First-principles data

| Formula | Space group | Method | Remark | Result |
|---|---|---|---|---|
| AlGaZnTe2Se2 | P1 | r²SCAN+rVV10 and r²SCAN | signs depend on the cell's orientation | piezoelectric strain coefficient d31 0.2 pC/N; piezoelectric strain coefficient d32 -0.3 pC/N; piezoelectric strain coefficient d33 0.1 pC/N; piezoelectric strain coefficient d34 0.3 pC/N; piezoelectric strain coefficient d35 0.6 pC/N; piezoelectric strain coefficient d36 -2.3 pC/N |
| Ca4LuO10B3 | Cm | DFT-r2SCAN | signs depend on the cell's orientation | piezoelectric strain coefficient d31 2.0 pC/N; piezoelectric strain coefficient d32 3.6 pC/N; piezoelectric strain coefficient d33 -3.6 pC/N; piezoelectric strain coefficient d35 -3.7 pC/N |
| KZnAs | P-6m2 | r²SCAN+rVV10 and r²SCAN | signs depend on the cell's orientation | piezoelectric strain coefficient d22 -1.5 pC/N |
| Ga2ZnTe2S2 | P1 | r²SCAN+rVV10 and r²SCAN | signs depend on the cell's orientation | piezoelectric strain coefficient d11 1.8 pC/N; piezoelectric strain coefficient d12 -0.4 pC/N; piezoelectric strain coefficient d13 -0.3 pC/N; piezoelectric strain coefficient d14 -1.0 pC/N; piezoelectric strain coefficient d15 1.0 pC/N; piezoelectric strain coefficient d16 -0.4 pC/N |
| AlPt2Hf2Sb | I-42d | DFT-r2SCAN | signs depend on the cell's orientation | piezoelectric strain coefficient d14 -2.8 pC/N; piezoelectric strain coefficient d36 -2.2 pC/N |
| V2TaO6 | P1 | r²SCAN+U and HSE06 | signs depend on the cell's orientation | piezoelectric strain coefficient d11 -9.9 pC/N; piezoelectric strain coefficient d12 0.8 pC/N; piezoelectric strain coefficient d13 1.9 pC/N; piezoelectric strain coefficient d14 -1.6 pC/N; piezoelectric strain coefficient d15 -0.9 pC/N; piezoelectric strain coefficient d16 -2.0 pC/N |
| Gd3FeAlS7 | P63 | r²SCAN and HSE06 | signs depend on the cell's orientation | piezoelectric strain coefficient d14 -0.5 pC/N; piezoelectric strain coefficient d15 3.0 pC/N; piezoelectric strain coefficient d31 4.5 pC/N; piezoelectric strain coefficient d33 -14.4 pC/N |
| IrSi3As2 | P1 | DFT-r2SCAN | signs depend on the cell's orientation | piezoelectric strain coefficient d11 -0.6 pC/N; piezoelectric strain coefficient d12 -0.3 pC/N; piezoelectric strain coefficient d13 0.3 pC/N; piezoelectric strain coefficient d14 0.5 pC/N; piezoelectric strain coefficient d15 0.0 pC/N; piezoelectric strain coefficient d16 -0.5 pC/N |
| Ti2Lu2O7 | P21 | DFT-r2SCAN | signs depend on the cell's orientation | piezoelectric strain coefficient d14 0.7 pC/N; piezoelectric strain coefficient d16 -1.3 pC/N; piezoelectric strain coefficient d21 1.8 pC/N; piezoelectric strain coefficient d22 -4.4 pC/N; piezoelectric strain coefficient d23 -0.7 pC/N; piezoelectric strain coefficient d25 0.4 pC/N |
| Sn2Be2AsP3 | C2 | DFT-r2SCAN | signs depend on the cell's orientation | piezoelectric strain coefficient d34 -0.7 pC/N; piezoelectric strain coefficient d36 -0.7 pC/N |
| AlGa3P4 | P-43m | DFT-r2SCAN | signs depend on the cell's orientation | piezoelectric strain coefficient d14 -1.5 pC/N |